| compound | space group | method | result |
|---|---|---|---|
| Pt₃NiCaB | Cmmm, orthorhombic | r2SCAN | ρ × λ (worst axis) 27.9 ×10⁻¹⁶ Ω m² |
| ZnCo₅Sc₂B₂ | P4/mbm, tetragonal | r2SCAN | ρ × λ (worst axis) 39.1 ×10⁻¹⁶ Ω m²; spin polarization of the current 4 % |
| Fe₂MoGe₃ | Pmc2₁, orthorhombic | r2SCAN | ρ × λ (worst axis) 45.2 ×10⁻¹⁶ Ω m²; spin polarization of the current 57 % |
| Rh₃Co₄ | I4/mmm, tetragonal | r2SCAN | ρ × λ (worst axis) 12.2 ×10⁻¹⁶ Ω m²; spin polarization of the current 25 % |
| Pt₃Pu₅ | P6₃/mcm, hexagonal | r2SCAN | ρ × λ (worst axis) 109 ×10⁻¹⁶ Ω m² |
| RuLaGe | P4/nmm, tetragonal | r2SCAN | ρ × λ (worst axis) 18.4 ×10⁻¹⁶ Ω m² |
| Cu₂BaGe₂ | P4/nmm, tetragonal | r2SCAN | ρ × λ (worst axis) 27.4 ×10⁻¹⁶ Ω m² |
| AuRhTa₂ | P4mm, tetragonal | r2SCAN | ρ × λ (worst axis) 34.7 ×10⁻¹⁶ Ω m² |
| InZrAg₂ | P4mm, tetragonal | r2SCAN | ρ × λ (worst axis) 12.7 ×10⁻¹⁶ Ω m² |
| Ca₂C₂At | C2/c, monoclinic | r2SCAN | ρ × λ (worst axis) 50.3 ×10⁻¹⁶ Ω m² |
| VMnAs | P4/nmm | r2SCAN | ρ × λ (worst axis) 34.3 ×10⁻¹⁶ Ω m² |
| In₃Sb | Pmmm, orthorhombic | r2SCAN+rVV10 | ρ × λ (worst axis) 15.2 ×10⁻¹⁶ Ω m² |